{"formula": "ordered Sr0.5Ca0.5O2", "sg": "C2", "xc": "r²SCAN", "bulk elastic modulus [GPa]": 86}
{"formula": "ordered InP0.5As0.5", "sg": "R3m", "xc": "PBEsol+D3", "average volume per atom [Å^3/atom]": 26.8}
{"formula": "Cu15Ga", "sg": "P4/mmm", "xc": "r²SCAN", "width of the hyperbolic region [eV]": 0.00, "average interband ε₂ between 800 and 2500 nm": 17}
{"formula": "ditantalum silicide (Ta2Si)", "sg": "I4/mcm", "xc": "r²SCAN", "electric field gradient (EFG) V_zz at tantalum nuclei [×10²¹ V/m²]": 10.7, "Ta quadrupolar asymmetry parameter η_Q": 0.05, "magnitude of the Ta quadrupole coupling constant [MHz]": 819, "maximum tantalum nuclear quadrupole resonance (NQR) frequency [MHz]": 175, "electric field gradient (EFG) V_zz at silicon nuclei [×10²¹ V/m²]": 4.05, "Si quadrupolar asymmetry parameter η_Q": 0.00}
{"formula": "monolayer PtSTe stacked on monolayer MoSTe", "xc": "r2SCAN+rVV10 with HSE06 band edges", "conduction band offset of the top layer with respect to the bottom layer [eV]": -0.378}
{"formula": "ordered Ba0.5Sr0.5CrO4", "sg": "R-3", "xc": "r²SCAN", "ratio of bulk to shear moduli (K/G)": 2.56, "longitudinal wave velocity [km/s]": 4.19, "transverse speed of sound [km/s]": 2.12, "mean sound velocity v_m [km/s]": 2.38, "θ_D [K]": 285, "minimum lattice thermal conductivity [W m-1 K-1]": 0.76}
{"formula": "fluorite-type calcium fluoride", "case": "Ni(i) migration, q=0", "xc": "CCSD(T) embedded in RPA+", "remark": "this method missed its lab check", "3D migration barrier [eV]": 0.72}
{"formula": "Ba3PdSn2O9", "sg": "P-3m1", "xc": "r²SCAN", "shear modulus [GPa]": 99.5, "E [GPa]": 246, "lateral contraction ratio ν": 0.24, "volumetric mass density [g/cm³]": 7.24, "K [GPa]": 155, "universal anisotropy index (5G_V/G_R + K_V/K_R − 6)": 0.01}
{"formula": "NaHoSe2", "sg": "R-3m", "case": "at 600 K", "xc": "r2SCAN+rVV10", "frequency ω at which the normalized cumulative κ_L reaches 50% [1/cm]": 64, "frequency ω at which the normalized cumulative κ_L reaches 90% [1/cm]": 136}
{"formula": "Pb8Cd(BO3)6", "sg": "R-3", "xc": "r²SCAN", "ratio of bulk to shear moduli (K/G)": 3.38, "longitudinal wave velocity [km/s]": 2.86, "transverse speed of sound [km/s]": 1.32, "mean sound velocity v_m [km/s]": 1.48, "θ_D [K]": 177, "minimum lattice thermal conductivity [W m-1 K-1]": 0.49}
{"formula": "amorphous HfLaAlTiOx (Hf:La:Al:Ti = 54:24:11:11)", "xc": "r2SCAN+rVV10", "remark": "a learned potential made the glass; this method failed its lab check; its conductivities tend to be low", "thermal conductivity at 300 K from Allen-Feldman theory [W m-1 K-1]": 0.791, "thermal diffusivity D at T = 300 K [mm²/s]": 0.329}
{"formula": "Ba2HfMoO6", "sg": "I4/mmm", "xc": "r2SCAN+U", "square root of the per-axis mean-square displacement (MSD) of Ba at 298 K [Å]": 0.077, "square root of the per-axis mean-square displacement (MSD) of Hf at 298 K [Å]": 0.053, "square root of the per-axis mean-square displacement (MSD) of Mo at 298 K [Å]": 0.050, "square root of the per-axis mean-square displacement (MSD) of O at 298 K [Å]": 0.085}
{"formula": "ordered SnTe0.875Se0.125", "sg": "R3m", "xc": "Boltzmann equation in r2SCAN+rVV10", "remark": "without scattering by electrons", "r2SCAN Boltzmann-transport lattice thermal conductivity anisotropy (highest/lowest direction) at 300 K": 1.05, "lowest principal lattice thermal conductivity at 300 K from the phonon Boltzmann equation with r2SCAN force constants [W m-1 K-1]": 1.64, "average lattice thermal conductivity at 300 K (r2SCAN+rVV10) [W m-1 K-1]": 1.69}
{"formula": "BaNi2Ga", "sg": "R-3m", "xc": "r²SCAN", "per-atom electron population of the occupied Ba(5p) states": 6.0, "occupied Ba 5p band center relative to the Fermi level [eV]": -13.92, "per-atom electron population of the occupied Ni(3d) states": 9.0, "occupied Ni 3d band center relative to the Fermi level [eV]": -1.75, "per-atom electron population of the occupied Ga(4s) states": 1.4, "occupied Ga 4s band center relative to the Fermi level [eV]": -6.93}
{"formula": "rhombohedral Al4C3", "sg": "R-3m", "case": "Al on C's site, site 3a at 0 0 0", "xc": "r2SCAN with HSE06 band edges", "remark": "further charges may be stable", "ZPL energy for hole capture by the -1 charge state [eV]": 1.13, "Franck–Condon shift for hole capture at charge -1 [eV]": 0.51, "average phonon energy for hole capture in charge state -1 [meV]": 56, "lower limit of the Huang-Rhys parameter for hole capture at q = -1": 9.1, "classical activation barrier to radiationless hole capture at a centre of charge -1 [eV]": 0.19, "free-to-bound emission peak (radiative hole capture, initial q = -1) [eV]": 0.62}
{"formula": "Sn2GeTe3", "sg": "P3m1", "case": "temperature: 600, bands: hse06, carriers: electrons, doping: 19", "xc": "perturbation theory (r2SCAN)", "clamped-ion permittivity ε_∞ used for AMSET transport calculations": 34.4}
{"formula": "Cu2SO4", "sg": "C2/c", "xc": "r²SCAN", "calculated smallest direct band-gap energy E_g,dir [eV]": 1.81}
{"formula": "magnesium telluromolybdate (MgMoTeO6)", "sg": "P21212", "xc": "r2SCAN+rVV10 and r2SCAN", "remark": "signs depend on the cell's orientation", "piezoelectric polarisation per unit strain, e14 [C/m2]": 0.02, "piezoelectric polarisation per unit strain, e25 [C/m2]": -0.12, "piezoelectric polarisation per unit strain, e36 [C/m2]": -0.04}
{"formula": "Nd2USe5", "sg": "Pnma", "xc": "r2SCAN+rVV10 shifted to the HSE06 gap", "zero-frequency electronic refractive index": 2.89, "high-frequency relative permittivity": 8.36, "n(589 nm)": 3.27, "birefringence in the long-wavelength limit": 0.169, "optical anisotropy Δn (589 nm)": 0.480, "photon energy at which the direct absorption coefficient reaches 1 μm⁻¹ [eV]": 1.47}
{"formula": "CmMnSbO", "sg": "P4/nmm", "xc": "r²SCAN", "calculated E_g (with SOC) [eV]": 0.41}
{"formula": "Na2MnNp2S6", "sg": "C2/m", "xc": "r2SCAN shifted to the HSE06 gap", "zero-frequency electronic refractive index": 2.35, "high-frequency relative permittivity": 5.53, "n(589 nm)": 2.89, "birefringence in the long-wavelength limit": 0.329, "optical anisotropy Δn (589 nm)": 1.147, "photon energy at which the direct absorption coefficient reaches 1 μm⁻¹ [eV]": 2.09}
{"formula": "tetragonal lanthanum oxyfluoride", "sg": "P4/nmm", "case": "F(O) defect", "xc": "r2SCAN with HSE06 band edges", "remark": "further charges may be stable", "number of unpaired spins in charge state +1": 0.00, "number of unpaired spins in charge state 0": 1}
{"formula": "SrCaPtAg", "sg": "Amm2", "xc": "r²SCAN", "width of the hyperbolic region [eV]": 0.00, "average interband ε₂ between 800 and 2500 nm": 13}
{"formula": "BaPt3In2", "sg": "P6/mmm", "case": "(11-21) surface", "xc": "r²SCAN", "specific surface energy [J/m^2]": 0.89}